r2SCAN gives VMo3As (P4/nmm) a magnetic moment of 0.00 μB/formula unit.
r2SCAN gives MgHg2ZnSe4 (I-42m) a magnetic moment of 0.00 μB/formula unit.
PBE gives NaPr(CO3)2 (Pmc2_1) (remark: 4f moments left out) a magnetic moment of 0.00 μB/formula unit.
r2SCAN+rVV10 gives BiRhBr (P21/c) a magnetic moment of 0.00 μB/formula unit.
optB86b-vdW gives Ca2Dy15I16Cl31 (P1) (remark: 4f moments left out) a magnetic moment of 0.00 μB/formula unit.
PBE+U gives Eu12Co6Pb (Im-3) (remark: another spin order may be lower) a magnetic moment of 82.3 μB/formula unit.
r2SCAN+rVV10 predicts that MgBe3Te4 (Pm) has a magnetic moment of 0.00 μB/formula unit.
r2SCAN predicts that ThMn2Al5 (Immm) has a magnetic moment of 5.9 μB/formula unit.
r2SCAN+rVV10 gives HgAuUTe3 (Cmcm) a magnetic moment of 2.02 μB/formula unit.
r2SCAN predicts that Ra6IrAu (R3) has a magnetic moment of 0.00 μB/formula unit.
PBE gives TiTaO4 (Cmmm) a magnetic moment of 0.75 μB/formula unit.
vdW-DF2 predicts that Cr2TaHfC4 (P2/m) (remark: not the ground state) has a magnetic moment of 3.68 μB/formula unit.
HSE06 predicts that V4AlSe8 (F-43m) has a magnetic moment of 5.00 μB/formula unit.
r2SCAN+U predicts that Mn2TiV3(PO4)6 (P1) has a magnetic moment of 0.00 μB/formula unit.
r2SCAN gives Ca3LaN3 (P6_3/mmc) a magnetic moment of 0.00 μB/formula unit.
HSE06 gives FeHgO (C2/m) (remark: another spin order may be lower) a magnetic moment of 3.76 μB/formula unit.